First-principles data

Formula & Symmetry & Case & Method & Remark & Calculated energy gap [eV] & measured \\
\hline
MnNaRb$_2$O$_4$ & P2$_1$/m & - & HSE06 hybrid DFT & - & 3.69 & - \\
Zr$_3$C$_2$P & P6$_3$/mmc & - & r2SCAN meta-GGA & - & 0.00 & - \\
IrSnGaPtS$_2$ & P2$_1$ & - & HSE06 hybrid DFT & - & 0.91 & - \\
Sr2Ta2O7 & C2/m & - & HSE06 hybrid DFT & - & 6.13 & Sr2Ta2O7 (Cmcm): band gap = 4.5 eV \\
chalcopyrite CuBSe$_2$ & - & - & r2SCANh & - & 2.30 & - \\
InSc$_2$S (11$\bar{2}$0) & R3m & 5.3 Å film & HSE06 hybrid DFT & - & 0.00 & - \\
TiCr$_2$K$_2$Se$_6$ & C2/m & - & r2SCAN+rVV10 & - & 0.70 & - \\
BaYbCdP2 & Cmc21 & - & HSE06 hybrid DFT & - & 0.76 & - \\
copper selenite & C2/m & - & r2SCAN+U+rVV10 & - & 1.65 & CuSeO3 (phase not stated): band gap = 3.9 eV \\
Os$_3$Mo & Pmmn & +1.5% biaxial strain in the (100) plane & r2SCAN meta-GGA & - & 0.00 & - \\
K2NaYb3S6 & C2/m & - & GGA-PBEsol & doubtful: a missing or small moment may come from starting with too little spin, or none & 0.00 & - \\
OsY$_3$O$_7$ & C222$_1$ & - & HSE06 hybrid DFT & - & 2.32 & - \\
NaTiHF$_6$ & P$\bar{1}$ & - & GW (G₀W₀@r2SCAN) & - & 9.29 & - \\
PrH$_2$Cl & R$\bar{3}$m & - & HSE06 hybrid DFT & 4f levels left out & 2.62 & - \\
Ba2InO3I & P4/nmm & - & HSE06 hybrid DFT & - & 2.92 & - \\
Rh2ZnGe & Fm-3m & - & rev-vdW-DF2 & - & 0.00 & - \\
HgTeF6 & P-31c & - & HSE06 hybrid DFT & - & 2.89 & - \\
Sr2Zn3CdO6 & C2 & - & evGW0@r2SCAN & - & 2.61 & - \\
PbCs$_2$F$_6$ & Fm$\bar{3}$m & - & r2SCAN meta-GGA & - & 4.63 & - \\
HgZn$_7$Se$_7$Te & P3m1 & on the lattice of Cd7HgSe7Te & r2SCAN meta-GGA & - & 0.22 & - \\
Ag2TeSeS2 & Cc & - & r2SCAN+rVV10 & - & 1.25 & - \\
BaSrLa2Se4 & P2/m, monoclinic & - & HSE06 hybrid DFT & - & 0.00 & - \\
Zn$_4$Ag$_4$ScYSr$_2$ & C2/m & +3.38% shear strain between [001] and [010] & r2SCAN+SOC & - & 0.00 & - \\
Al$_2$Ga$_2$P$_3$Sb & C2 & on the lattice of Ga2Al2As3Sb & HSE06 hybrid DFT & - & 1.67 & - \\